{"compound": "cubic Ni20Nb3B6", "space_group": "Fm-3m, cubic", "method": "DFT (PBE)", "total magnetic moment [μB/formula unit]": 0.00}
{"compound": "trigonal Zr9Li17N17", "space_group": "P3m1, trigonal", "method": "r2SCANh", "total magnetic moment [μB/formula unit]": 0.00}
{"compound": "tetragonal Si5B2S", "space_group": "I-42m, tetragonal", "method": "DFT (PBE)", "total magnetic moment [μB/formula unit]": 0.00}
{"compound": "Na4Ag2MnCl8", "space_group": "C2/m", "method": "r2SCAN+rVV10", "remark": "the magnetic order is undecided", "total magnetic moment [μB/formula unit]": 0.00}
{"compound": "tetragonal In8AuCa2", "space_group": "P4/mmm, tetragonal", "method": "r2SCAN meta-GGA", "total magnetic moment [μB/formula unit]": 0.00}
{"compound": "AgCd2GaS4", "space_group": "Pmn21", "method": "r2SCAN meta-GGA", "total magnetic moment [μB/formula unit]": 0.00}
{"compound": "rhombohedral AlCa3GeTe2", "space_group": "R3m, rhombohedral", "method": "r2SCAN+rVV10", "total magnetic moment [μB/formula unit]": 0.00}
{"compound": "monoclinic OsInO4", "space_group": "P2_1/c, monoclinic", "method": "r2SCAN meta-GGA", "total magnetic moment [μB/formula unit]": 0.00}
{"compound": "Cr3Si-type Ta3Si", "method": "r2SCAN meta-GGA", "total magnetic moment [μB/formula unit]": 0.00}
{"compound": "tetragonal VKF2Cl2", "space_group": "P4/mmm, tetragonal", "method": "HSE06 hybrid DFT", "remark": "another spin order may be lower", "total magnetic moment [μB/formula unit]": 2.00}
{"compound": "tetragonal CuSrBr4", "space_group": "I4/mcm, tetragonal", "method": "PBEsol+SOC", "remark": "another spin order may be lower", "total magnetic moment [μB/formula unit]": 0.67}
{"compound": "orthorhombic IrVO4", "space_group": "Cmmm, orthorhombic", "method": "revTPSS", "total magnetic moment [μB/formula unit]": 0.72}